DFT results

Sc₃BAlN₅ [#8]
functional: r2SCAN
unit cell volume (Z = 2): 209.8 Å³

CaMnO₂ (calcium manganese oxide) [#12]
functional: PET-OMat-S (machine-learned potential)
unit cell volume: 101.4 Å³
number of atoms in the cell: 8
volume per atom: 12.68 Å³

Pb3Cu8O16 [P-4]
functional: r2SCAN
unit cell volume: 310.0 Å³
number of formula units Z: 1
volume per atom: 11.48 Å³

Rb2TlInSe4 [I-42m]
functional: r2SCAN
unit cell volume (16 atoms): 501.6 Å³
volume per atom: 31.35 Å³